DFT results

| Formula | Symmetry | Theory | Cell volume (3 atoms) [Å³] |
|---|---|---|---|
| LiAg2 | P-3m1 | PBE | 50.99 |